orthorhombic Cu2ZnPbS2Se2 (Fmm2)
functional: PET-OMat-S (machine-learned potential)
compression modulus: 58 GPa

tetragonal LaRhIrSnP (P4/nmm)
functional: r2SCAN
compression modulus: 153 GPa

KHCl2 (I4/mcm)
functional: PET-MAD-S 1.6 (machine-learned potential)
compression modulus: 17 GPa

tetragonal Sr4PtBi2 (I-42d)
functional: r²SCAN+rVV10
compression modulus: 35 GPa

tetragonal Rb4Mg4Bi3As (I4mm)
functional: PET-OMat-S (machine-learned potential)
compression modulus: 17 GPa

tetragonal Fe2Pt5Zn (I4/mmm)
functional: MACE-MPA-0 (machine-learned potential)
compression modulus: 209 GPa

In4Te3S (Pm)
functional: PET-MAD-S 1.6 (machine-learned potential)
remark: doubtful: it relaxed to a cell whose proportions differ from the given one's by over 8%
compression modulus: 24 GPa

monoclinic Nd3MoCr2B12 (C2/m)
functional: r2SCAN
compression modulus: 196 GPa